Computed values

Formula	Space group	Case	expt.	Method	Theoretical E_gap [eV]
Sn₂BiScSe₅	Cmc2₁	-	-	HSE	0.0
ordered CdS₀.₈Se₀.₂	R3m	at a pressure of 2 GPa	-	GGA-PBEsol	0.7
SrMn2P2	I4/mmm	-	-	r²SCAN	0.4
barium indium niobate	Fm-3m	-	-	evGW0	5.8
orthorhombic elemental iodine	-	structure from r2SCAN with the rVV10 vdW correction	band gap 1.3 eV	an optimally tuned hybrid with spin-orbit coupling	1.7
WNbS₂Se₂	P3m1	-	-	HSE06+D3(BJ)	0.0
K₃Na₃NiF₈	R-3m	-	-	HSE	6.2
Pt₂AuZn₃	P4/mmm	(110) surface plane, 8.0 Å thick film	-	HSE	0.0
CsRbNa2Br4	P2/m	-	-	HSE	5.2
Tl₂ZnBr₃Cl	P2₁/m	-	-	HSE	4.2
Ba2SrRe2N6	C2/m	-	-	HSE	2.8
In2GaSe2S	P3m1	+1.2% shear strain between [1-100] and [0001]	-	PBEsol+D3(BJ)	0.5